At the r2SCAN meta-GGA level, ZnMn<sub>6</sub>Ge (P-6m2) (remark: another spin order may be lower) shows a total magnetic moment of 22.17 μB per formula unit. At the r2SCAN meta-GGA level, Sn<sub>3</sub>Np (P4/mmm) shows a total magnetic moment of 0.00 μB per formula unit. According to r2SCAN meta-GGA, HfTl<sub>2</sub>O<sub>3</sub> (P2<sub>1</sub>/m) has a total magnetic moment of 0.00 μB per formula unit. According to r²SCAN+U, VFeNiO<sub>4</sub> (Cm) has a total magnetic moment of 3.00 μB per formula unit. According to r²SCAN+rVV10, NaAsSeS (Cc) has a total magnetic moment of 0.00 μB per formula unit. At the r2SCAN meta-GGA level, BiNi<sub>6</sub>Y<sub>12</sub> (Im-3) (remark: the magnetic order is undecided) shows a total magnetic moment of 1.42 μB per formula unit. At the HSE06 hybrid DFT level, Re<sub>5</sub>V<sub>5</sub>O<sub>24</sub> (C2) shows a total magnetic moment of 0.00 μB per formula unit. At the vdW-DF-cx level, CrCs<sub>2</sub>ClBr<sub>5</sub> (I4mm) (remark: another spin order may be lower) shows a total magnetic moment of 2.13 μB per formula unit. At the r2SCAN meta-GGA level, Dy2Sc3S6 (P-31c) (remark: 4f moments left out) shows a total magnetic moment of 0.00 μB per formula unit. At the DFT-LDA level, PbFeO<sub>4</sub>B (Pnma) (remark: in its own antiferromagnetic order) shows a total magnetic moment of 0.00 μB per formula unit. According to DD-r²SCANH, VBr2 (P-3m1) (remark: other calculations of this phase find no net moment) has a total magnetic moment of 3.0 μB per formula unit. According to HSEsol, Cu<sub>2</sub>Mn<sub>6</sub>MgBa<sub>3</sub>As<sub>6</sub>Te<sub>2</sub> (Imm2) has a total magnetic moment of 0.00 μB per formula unit. According to DFT (PBEsol), manganous oxide (MnO) (P4<sub>2</sub>/mmc) (remark: not the ground state) has a total magnetic moment of 3.18 μB per formula unit. According to r2SCAN meta-GGA, PuPaRbO<sub>6</sub> (Imma) has a total magnetic moment of 0.00 μB per formula unit. According to r²SCAN+rVV10, CuRb<sub>3</sub>O<sub>2</sub>F<sub>2</sub> (Immm) has a total magnetic moment of 0.00 μB per formula unit. According to r2SCAN meta-GGA, Sr23PtNb4O32 (Amm2) has a total magnetic moment of 2.00 μB per formula unit.